DFT results

r2SCAN with HSE06 band edges gives a-HfSiO4 covered by crystalline NbAlN2, with 7 interfacial O atoms per nm² (remark: a learned potential made the glass; doubtful) a p-type barrier height of 3.656 eV. r2SCAN with hybrid band edges gives a-Ga2Hf2O7/GaN (remark: a learned potential made the glass) a hole barrier height of 0.883 eV. r2SCAN with hybrid band edges predicts that a-La0.8Sc0.2O1.5/4H-SiC (remark: a learned potential made the glass) has a hole barrier height of 1.91 eV. r2SCAN with HSE06 band edges predicts that a-ZrO2 covered by crystalline Mo3TiN4, with 4.5 interfacial O atoms per nm² (remark: a learned potential made the glass; doubtful) has a p-type barrier height of 3.033 eV. r2SCAN with HSE06 band edges predicts that a-ZrO2 covered by Au3Ni (remark: a learned potential made the glass; doubtful) has a p-type barrier height of 3.116 eV. r2SCAN with HSE06 band edges predicts that a-SiO2 covered by FeLu (remark: a learned potential made the glass; doubtful) has a p-type barrier height of 5.803 eV. r2SCAN with HSE06 band edges predicts that a-HfO2 covered by Hf3Pb (remark: a learned potential made the glass; doubtful) has a p-type barrier height of 4.369 eV. r2SCAN with HSE06 band edges gives a-Al2O3 covered by crystalline Ti3Pt, with 4.5 interfacial O atoms per nm² (remark: a learned potential made the glass; doubtful) a p-type barrier height of 4.304 eV.